compound  space group  theory  result
rhombohedral CsO3Cl  R3m, #160  GGA-PBEsol  unit-cell volume (hexagonal axes, 15 atoms) 292.6 Å³
monoclinic MoWS2Te2  Cm, #8  PBE+D3(BJ)  unit-cell volume (12 atoms) 245.7 Å³